First-principles data

At the r²SCAN with HSE06 band edges level, F substituting for O in BaAlNbO<sub>5</sub> (C2/c) (site 8f at 0.2 0.43 0.9) (remark: further charges may be stable) shows an emission bandwidth at room temperature for hole capture by a center of charge 0 of 0.71 eV.

According to r²SCAN with HSE06 band edges, Nb on Ti's site in Sr2TiO(PO4)2 (Cc) (remark: further charges may be stable) has an emission bandwidth at room temperature for hole capture by a center of charge 0 of 0.69 eV.

At the r²SCAN with HSE06 band edges level, Co substituting for Ga in Ba<sub>2</sub>InGaO<sub>5</sub> (Imma) shows an emission FWHM at room temperature for electron capture in charge state +1 of 0.61 eV.

According to r²SCAN with HSE06 band edges, the Cl interstitial in hafnon (hafnium silicate) has an emission FWHM at room temperature for electron capture in charge state 0 of 0.84 eV.

At the r²SCAN+rVV10 with HSE06 band edges level, Ga on Sn's site in 4H-SnS2 (P63mc) shows an emission FWHM at room temperature for electron capture in charge state 0 of 0.42 eV.

According to r²SCAN with HSE06 band edges, Li on Mg's site in Mg8B5N10I (Imma) (site 8i at 0.2 0.25 0.03) (remark: further charges may be stable) has an emission FWHM at room temperature for electron capture in charge state 0 of 0.58 eV.